With G0W0 from r²SCAN, we obtain for MgCd2Te3 (Cc) (gap: G0W0, wavelength: 248, thickness: 500) a computed band gap by G0W0 to which the spectrum is moved of 2.45 eV.